According to r2SCAN+U, cryolite-type Na3CrF6 has a unit cell volume (20 atoms) of 242.6 Å³ and a volume per atom of 12.13 Å³.
At the DFT-HSE06 level, MgAgGaS3 (space group #8) shows a unit cell volume of 265.7 Å³ and a number of atoms in the cell of 12.
At the DFT-PBE level, ordered In1.5Ga0.5O3 (space group #146) shows a unit cell volume (hexagonal axes) of 371.1 Å³, a number of atoms in the cell of 30 and a volume per atom of 12.37 Å³.
According to DFT-PBEsol, Rb2YbCl4 (space group #139) has a unit cell volume (Z = 2) of 455.1 Å³ and a volume per atom of 32.51 Å³.
At the DFT-r2SCAN level, Ba2CdF6 (space group #71) shows a unit cell volume of 312.1 Å³, a number of atoms in the cell of 18 and a volume per atom of 17.34 Å³.
At the r2SCAN+rVV10 level, AlNOF4 (space group #63) shows a volume of the unit cell of 334.6 Å³ and a number of atoms in the cell of 28.
According to PBE+D3(BJ), CdI2-type HfSe2 has a unit cell volume (3 atoms) of 72.61 Å³.
According to DFT-r2SCAN, FeRu3Si4 (space group #146) has a cell volume V (hexagonal axes) of 300.5 Å³ and a number of formula units Z of 3.